Crystal	Space group	Functional	Result
KV(SO4)2	C2/m	r2SCAN+U	mean Bader charge (K) 0.91 e; mean Bader charge (V) 2.08 e; mean Bader charge (S) 4.10 e; mean Bader charge (O) -1.40 e
Ni-Sn compound Ni7Sn	Fm-3m	r²SCAN	net moment 0.48 μB/atom